First-principles data

1. IrBi2S4Br in C2/m, No. 12: r2SCAN+rVV10 shifted to the HSE06 gap static refractive index n(0) 3.11, clamped-ion dielectric permittivity ε(∞) 9.69, optical constant n at 589 nm 3.63, birefringence Δn at long wavelengths 0.560, birefringence at 589 nm 0.780, photon energy hν at the 1 per micron onset of direct absorption 2.24 eV
2. popovite (Cu5O10As2): r2SCAN+U phonon mean free path at 50% cumulative lattice thermal conductivity at 300 K (BTE, r2SCAN+U) 25.1 nm, Γ_4ph/Γ_total of heat-carrying phonons at 300 K (r2SCAN+U, BTE) 21.0 %
3. Al2SbAs in P-4m2, No. 115, 2 + 2 superlattice: DFT-r2SCAN theoretical energy band gap 1.44 eV
4. Al4GaInPd4 in C2/m, No. 12: CHGNet 0.3.0 (machine-learned potential) (remark: doubtful: it relaxed to a cell whose proportions differ from the given one's by over 8%) wavenumber of the lowest-lying optical phonon at the Brillouin zone centre (negative if imaginary) 34.29 cm⁻¹
5. GaLi5S4 in P2_1/m, No. 11: DFT-r2SCAN root-mean-square displacement of Li along one axis at 0 K 0.100 angstrom, root-mean-square displacement of Ga along one axis at 0 K 0.045 angstrom, root-mean-square displacement of S along one axis at 0 K 0.056 angstrom
6. Sc2BeTe4 in Pnma, No. 62, (101)-oriented surface: r2SCAN+rVV10 E_vac − E_VBM 5.17 eV
7. RuLaAsF in P4/nmm, No. 129: DFT-r2SCAN G-modulus 56.3 GPa, E-modulus 146 GPa, Poisson's ratio (μ) 0.29, crystal density 7.73 g cm⁻³, K 113 GPa
8. In3RuSc3Ge2 in P-62m, No. 189: DFT-r2SCAN plasma frequency 2.19 eV, rms band velocity at the Fermi level 3.43 ×10⁵ m/s, figure of merit ρ_0λ 37.9 ×10⁻¹⁶ Ω m², lowest free-carrier plasma energy 2.00 eV, maximum plasma energy ħω_p 2.53 eV, best-axis ρλ 27.3 ×10⁻¹⁶ Ω m²
9. Zn3CuIr2 in Cmmm, No. 65: DFT-r2SCAN maximum ρλ over the transport axes 22.8 ×10⁻¹⁶ Ω m²
10. Ir5NbTi6 in Cmmm, No. 65: DFT-r2SCAN plasma frequency 4.10 eV, rms band velocity at the Fermi level 4.56 ×10⁵ m/s, figure of merit ρ_0λ 13.8 ×10⁻¹⁶ Ω m², lowest free-carrier plasma energy 3.25 eV, maximum plasma energy ħω_p 5.32 eV, best-axis ρλ 8.21 ×10⁻¹⁶ Ω m²
11. K2FeF5·H2O in C2/c: r2SCAN+U convex hull distance ΔE_hull 2 meV per atom, crystal density 2.75 g cm⁻³
12. GaY2P in Cmcm, No. 63: DFT-r2SCAN G-modulus 50.6 GPa, E-modulus 125 GPa, Poisson's ratio (μ) 0.24, crystal density 4.90 g cm⁻³, K 78.8 GPa, A^U 0.40
13. Ir9TiHf2 in P-3m1, No. 164: DFT-PBEsol longitudinal wave speed c_L in a polycrystal 5.195 km s⁻¹, polycrystalline transverse sound velocity 2.897 km s⁻¹, elastic Debye temperature θ_D 391.5 K
14. Ag2HgGeTe4 in I-4, (101) surface: the study of adsorption in HSE06 (starting from r2SCAN's structures) (remark: at this coverage) H adsorption energy (HSE06) 0.78 eV
15. VO2 in C2/c, No. 15: r2SCAN+U shifted to the HSE06 gap theoretical optical absorption onset relative to E_g 0.29 eV, photon energy hν at the 10 per micron onset of direct absorption 2.34 eV, 589 nm absorption coefficient due to k-conserving transitions 0.00 per μm, η_max of an ideal 0.5 μm thick solar cell (direct transitions only) 15.0 %
16. CoFeAlO4 in P41: r2SCAN+U formation energy per atom -2.20 eV per atom
17. Zr2Mo in Cmcm: DFT-r2SCAN width of the hyperbolic region 0.00 eV, mean interband ε″ (800–2500 nm) 49
18. Co2LaAsN in Cmcm, No. 63: DFT-r2SCAN total magnetic moment per atom 0.00 μB/atom
19. Ba4PbBi2HfO12 in R-3: DFT-r2SCAN formation energy per atom -2.36 eV per atom
20. BiCaO3 in R3, No. 146, at 5 GPa: DFT-PBEsol theoretical energy band gap 1.94 eV
21. Nb15Ti in Pm-3m, No. 221, neutral Nb monovacancy (site 2 of 4), 32-atom cell, Nb-rich: DFT-HSE06 (remark: doubtful: it includes the strain energy of another functional's geometry) E_form 2.71 eV
22. InAu3 in I4/mmm, No. 139: DFT-r2SCAN absorptive part of the interband relative permittivity at 3 eV 6.2, absorptive part of the interband relative permittivity at 5 eV 4.5
23. Au2NbZrGe4 in P4mm, No. 99: DFT-r2SCAN absorptive part of the interband relative permittivity at 0.5 eV 27, absorptive part of the interband relative permittivity at 0.75 eV 35, absorptive part of the interband relative permittivity at 1 eV 40, absorptive part of the interband relative permittivity at 1.25 eV 44, absorptive part of the interband relative permittivity at 1.5 eV 37, absorptive part of the interband relative permittivity at 2 eV 33
24. InVTi6 in R-3m, No. 166: DFT-r2SCAN partial DOS of Ti 3d states at E_F per eV and Ti atom 0.75, partial DOS of V 3d states at E_F per eV and V atom 0.54, partial DOS of In 5s states at E_F per eV and In atom 0.016, partial DOS of In 5p states at E_F per eV and In atom 0.096